Calculated properties

compound	space group	system	functional	remark	result
LiSn₂F₅	Cc, #9	-	r²SCAN	-	nearest-neighbour bond length d(Li–F) 1.96 Å; nearest-neighbour bond length d(Sn–F) 2.06 Å
BaCa₂SeO₆	R3̄, #148	(0001) plane strained biaxially by +2%	PBE0	-	atomic volume 15 A^3/atom
La3Mg3IrPt2	P-62m	-	r²SCAN	-	reflectance at 450 nm 41 %; reflectance at 550 nm 48 %; reflectance at 633 nm 61 %; reflectance at 650 nm 61 %
NiBi₂	Pnma, #62	-	r2SCAN+rVV10	-	density of states at the Fermi level with spin-orbit coupling 0.44 per eV per atom
Zr2Fe3Ni4	C2/m	-	r²SCAN	-	intraband plasma frequency 3.13 eV; root-mean-square Fermi velocity 2.62 ×10⁵ m/s; ρ·λ 15.4 ×10⁻¹⁶ Ω m²; smallest principal plasma frequency 2.75 eV; largest principal value of ωp 3.40 eV; ρλ product along the best axis 13.0 ×10⁻¹⁶ Ω m²
Rh₂ZrSi	Cmcm, #63	-	r²SCAN	-	atomic volume 15 A^3/atom
ZrNiAl₃	P2₁/m, #11	-	r²SCAN	-	reflectance at 450 nm 50 %; reflectance at 550 nm 51 %; reflectance at 633 nm 52 %; reflectance at 650 nm 52 %
Hf₄RhPd	Cmmm, #65	(100) surface, thickness t = 9.2 Å	r²SCAN	-	surface energy γ 1.9 J/m^2
Zn₇PdSb₁₆F₆₄	C2/m, #12	-	HSE06	-	theoretical bandgap energy 2.7 eV
Ia-3 Y2O3(110) on P21/m ZrS3(001)	-	-	r2SCAN+rVV10 with HSE06 band edges	-	VBO (Y₂O₃ − ZrS₃) 0.58 eV; CBO (Y₂O₃ − ZrS₃) 4.29 eV
Ca₂PtSn₂	C2/m, #12	-	r²SCAN	-	density of states at the Fermi level with spin-orbit coupling 0.35 per eV per atom
Cs₂CeBr₄Cl₂	C2/m, #12	-	r2SCAN+rVV10	-	E_form -2.1 eV atom⁻¹
C₁₅H₁₃N₅O	P1̄, #2	-	r2SCAN+rVV10	-	mh* at 13° from [11̄0] 10 m_e; hole effective mass at 9° from the normal to the ab plane 25 m_e
In₂Ga₄PAs₅	Pmm2, #25	-	PBEsol	-	atomic volume 24 A^3/atom
Ca2AgSn8	P4/mmm	-	r²SCAN	-	interband contribution to ε2 at 0.5 eV 170; interband contribution to ε2 at 0.75 eV 106; interband contribution to ε2 at 1 eV 70; interband contribution to ε2 at 1.25 eV 43; interband contribution to ε2 at 1.5 eV 32; interband contribution to ε2 at 2 eV 17
Sr₅InGa₅	P6̄m2, #187	neutral Sr-site vacancy (V(Sr)) (14-fold site), vs. pure elements, 33 atoms/cell	HSE06	doubtful: it includes the strain energy of another functional's geometry	ΔEf 1.1 eV